We ran DFT-r2SCAN on K2NiF4-type Sr2HfO4 and found that its percent a-axis strain at 1% volumetric strain is 0.33 and its axial strain εc (%) at a volume strain of 1% is 0.34.
When BaCr2As2 (space group I4/mmm, tetragonal) is calculated with DFT-r2SCAN, the percent a-axis strain at 1% volumetric strain is 0.32 and the axial strain εc (%) at a volume strain of 1% is 0.37.
We ran DFT-r2SCAN on GeNb3S6 (space group P63/mcm) and found that its percent a-axis strain at 1% volumetric strain is 0.23 and its axial strain εc (%) at a volume strain of 1% is 0.53.
When Sr3Ta4O12F2 (space group R-3m, rhombohedral) is calculated with DFT-r2SCAN, the percent a-axis strain at 1% volumetric strain is 0.34 and the axial strain εc (%) at a volume strain of 1% is 0.32.
We ran DFT-r2SCAN on CsNaGeF6 (space group Pbcm, orthorhombic) and found that its percent a-axis strain at 1% volumetric strain is 0.13, its axial strain εb (%) at a volume strain of 1% is 0.53 and its axial strain εc (%) at a volume strain of 1% is 0.33.
When inverse spinel NiGa2O4 (space group Imma, orthorhombic) is calculated with r2SCAN+U, the percent a-axis strain at 1% volumetric strain is 0.36, the axial strain εb (%) at a volume strain of 1% is 0.33 and the axial strain εc (%) at a volume strain of 1% is 0.31.
When ordered BaTe0.25Se0.75 (space group Pmmm, orthorhombic) is calculated with r2SCAN+rVV10, the percent a-axis strain at 1% volumetric strain is 0.33, the axial strain εb (%) at a volume strain of 1% is 0.34 and the axial strain εc (%) at a volume strain of 1% is 0.33.